HSE06 with spin–orbit coupling run on dicalcium aluminate (space group Fmmm), hole transport finished: absolute Seebeck coefficient S(T = 900 K) at doping level N = 1e+18 cm⁻³ = 683 μV/K, absolute Seebeck coefficient S(T = 900 K) at doping level N = 1e+19 cm⁻³ = 484 μV/K, absolute Seebeck coefficient S(T = 900 K) at doping level N = 1e+20 cm⁻³ = 286 μV/K, absolute Seebeck coefficient S(T = 900 K) at doping level N = 1e+21 cm⁻³ = 101 μV/K
r2SCAN with spin–orbit coupling run on N3 Sr2 W1 (space group P-1), electrons as charge carriers (remark: The undoped crystal's own electrons and holes change the coefficient by 10 μV/K or more up to 10¹⁸ per cm³ at 900 K, and the second set's often at heavier doping and lower temperature too. Those values hang on the gap, and on giving electrons and holes the same relaxation time. r2SCAN usually makes a gap too narrow. HSE06 gives these bands a gap of 1.71 eV) finished: absolute Seebeck coefficient S(T = 900 K) at doping level N = 1e+18 cm⁻³ = -634 μV/K, absolute Seebeck coefficient S(T = 900 K) at doping level N = 1e+19 cm⁻³ = -467 μV/K, absolute Seebeck coefficient S(T = 900 K) at doping level N = 1e+20 cm⁻³ = -272 μV/K, absolute Seebeck coefficient S(T = 900 K) at doping level N = 1e+21 cm⁻³ = -103 μV/K
HSE06 with spin–orbit coupling run on Ba2 O6 Sn1 Ti1 (space group Fm-3m), electrons as charge carriers finished: absolute Seebeck coefficient S(T = 900 K) at doping level N = 1e+18 cm⁻³ = -811 μV/K, absolute Seebeck coefficient S(T = 900 K) at doping level N = 1e+19 cm⁻³ = -614 μV/K, absolute Seebeck coefficient S(T = 900 K) at doping level N = 1e+20 cm⁻³ = -420 μV/K
r2SCAN with spin–orbit coupling run on BYF (space group C2/m), electrons as charge carriers finished: absolute Seebeck coefficient S(T = 900 K) at doping level N = 1e+18 cm⁻³ = -742 μV/K, absolute Seebeck coefficient S(T = 900 K) at doping level N = 1e+19 cm⁻³ = -544 μV/K, absolute Seebeck coefficient S(T = 900 K) at doping level N = 1e+20 cm⁻³ = -349 μV/K, absolute Seebeck coefficient S(T = 900 K) at doping level N = 1e+21 cm⁻³ = -174 μV/K
r2SCAN with spin–orbit coupling run on Ba2 Mg1 S3 (space group Pnma), electrons as charge carriers finished: absolute Seebeck coefficient S(T = 900 K) at doping level N = 1e+18 cm⁻³ = -548 μV/K, absolute Seebeck coefficient S(T = 900 K) at doping level N = 1e+19 cm⁻³ = -352 μV/K, absolute Seebeck coefficient S(T = 900 K) at doping level N = 1e+20 cm⁻³ = -167 μV/K
HSE06 with spin–orbit coupling run on Ba1 Ca6 O17 P4 (space group R-3m), hole transport (remark: The holes are so heavy that they may hop rather than move in bands, which the calculation assumes) finished: absolute Seebeck coefficient S(T = 900 K) at doping level N = 1e+18 cm⁻³ = 818 μV/K, absolute Seebeck coefficient S(T = 900 K) at doping level N = 1e+19 cm⁻³ = 620 μV/K, absolute Seebeck coefficient S(T = 900 K) at doping level N = 1e+20 cm⁻³ = 421 μV/K, absolute Seebeck coefficient S(T = 900 K) at doping level N = 1e+21 cm⁻³ = 216 μV/K
r2SCAN with spin–orbit coupling run on rock-salt CsF (space group Fm-3m), electrons finished: absolute Seebeck coefficient S(T = 900 K) at doping level N = 1e+18 cm⁻³ = -672 μV/K, absolute Seebeck coefficient S(T = 900 K) at doping level N = 1e+19 cm⁻³ = -474 μV/K, absolute Seebeck coefficient S(T = 900 K) at doping level N = 1e+20 cm⁻³ = -284 μV/K, absolute Seebeck coefficient S(T = 900 K) at doping level N = 1e+21 cm⁻³ = -120 μV/K
r2SCAN with spin–orbit coupling run on Ag1 In1 P2 Se6 (space group P-31c), hole transport (remark: The undoped crystal's own electrons and holes change the coefficient by 10 μV/K or more up to 10¹⁹ per cm³ at 900 K, and the second set's often at heavier doping and lower temperature too. Those values hang on the gap, and on giving electrons and holes the same relaxation time. r2SCAN usually makes a gap too narrow. HSE06 gives these bands a gap of 1.42 eV) finished: absolute Seebeck coefficient S(T = 900 K) at doping level N = 1e+18 cm⁻³ = 38 μV/K, absolute Seebeck coefficient S(T = 900 K) at doping level N = 1e+19 cm⁻³ = 558 μV/K, absolute Seebeck coefficient S(T = 900 K) at doping level N = 1e+20 cm⁻³ = 379 μV/K, absolute Seebeck coefficient S(T = 900 K) at doping level N = 1e+21 cm⁻³ = 184 μV/K
HSE06 with spin–orbit coupling run on pyrite-type palladium diantimonide, electrons as charge carriers finished: absolute Seebeck coefficient S(T = 900 K) at doping level N = 1e+18 cm⁻³ = 30 μV/K, absolute Seebeck coefficient S(T = 900 K) at doping level N = 1e+19 cm⁻³ = 30 μV/K, absolute Seebeck coefficient S(T = 900 K) at doping level N = 1e+20 cm⁻³ = 28 μV/K, absolute Seebeck coefficient S(T = 900 K) at doping level N = 1e+21 cm⁻³ = 6 μV/K
HSE06 with spin–orbit coupling run on Ba5 O1 Se4 (space group I4), electrons as charge carriers finished: absolute Seebeck coefficient S(T = 900 K) at doping level N = 1e+18 cm⁻³ = -658 μV/K, absolute Seebeck coefficient S(T = 900 K) at doping level N = 1e+19 cm⁻³ = -460 μV/K, absolute Seebeck coefficient S(T = 900 K) at doping level N = 1e+20 cm⁻³ = -266 μV/K, absolute Seebeck coefficient S(T = 900 K) at doping level N = 1e+21 cm⁻³ = -99 μV/K
r2SCAN with spin–orbit coupling run on Ca3 O4 Zn1 (space group P4/mmm), hole transport finished: absolute Seebeck coefficient S(T = 900 K) at doping level N = 1e+18 cm⁻³ = 840 μV/K, absolute Seebeck coefficient S(T = 900 K) at doping level N = 1e+19 cm⁻³ = 642 μV/K, absolute Seebeck coefficient S(T = 900 K) at doping level N = 1e+20 cm⁻³ = 444 μV/K, absolute Seebeck coefficient S(T = 900 K) at doping level N = 1e+21 cm⁻³ = 246 μV/K
r2SCAN with spin–orbit coupling run on cadmium uranate (space group Cmmm), electrons as charge carriers (remark: The electrons are so heavy that they may hop rather than move in bands, which the calculation assumes) finished: absolute Seebeck coefficient S(T = 900 K) at doping level N = 1e+18 cm⁻³ = -843 μV/K, absolute Seebeck coefficient S(T = 900 K) at doping level N = 1e+19 cm⁻³ = -646 μV/K, absolute Seebeck coefficient S(T = 900 K) at doping level N = 1e+20 cm⁻³ = -447 μV/K, absolute Seebeck coefficient S(T = 900 K) at doping level N = 1e+21 cm⁻³ = -246 μV/K
HSE06 with spin–orbit coupling run on Bi1 Cl4 Ga1 (space group C2/c), electrons as charge carriers finished: absolute Seebeck coefficient S(T = 900 K) at doping level N = 1e+18 cm⁻³ = -692 μV/K, absolute Seebeck coefficient S(T = 900 K) at doping level N = 1e+19 cm⁻³ = -493 μV/K, absolute Seebeck coefficient S(T = 900 K) at doping level N = 1e+20 cm⁻³ = -295 μV/K, absolute Seebeck coefficient S(T = 900 K) at doping level N = 1e+21 cm⁻³ = -100 μV/K
r2SCAN with spin–orbit coupling run on alumina (space group Pna21), hole transport (remark: The holes are so heavy that they may hop rather than move in bands, which the calculation assumes) finished: absolute Seebeck coefficient S(T = 900 K) at doping level N = 1e+18 cm⁻³ = 870 μV/K, absolute Seebeck coefficient S(T = 900 K) at doping level N = 1e+19 cm⁻³ = 672 μV/K, absolute Seebeck coefficient S(T = 900 K) at doping level N = 1e+20 cm⁻³ = 474 μV/K, absolute Seebeck coefficient S(T = 900 K) at doping level N = 1e+21 cm⁻³ = 274 μV/K
r2SCAN with spin–orbit coupling run on Ag2 Ba2 O2 Se2 Zn1 (space group Cmce), electrons as charge carriers finished: absolute Seebeck coefficient S(T = 900 K) at doping level N = 1e+18 cm⁻³ = -479 μV/K, absolute Seebeck coefficient S(T = 900 K) at doping level N = 1e+19 cm⁻³ = -285 μV/K, absolute Seebeck coefficient S(T = 900 K) at doping level N = 1e+20 cm⁻³ = -117 μV/K
HSE06 with spin–orbit coupling run on ordered Ba1.5Ca0.5GeO3 (space group P-3m1), hole transport finished: absolute Seebeck coefficient S(T = 900 K) at doping level N = 1e+18 cm⁻³ = 650 μV/K, absolute Seebeck coefficient S(T = 900 K) at doping level N = 1e+19 cm⁻³ = 452 μV/K, absolute Seebeck coefficient S(T = 900 K) at doping level N = 1e+20 cm⁻³ = 259 μV/K, absolute Seebeck coefficient S(T = 900 K) at doping level N = 1e+21 cm⁻³ = 100 μV/K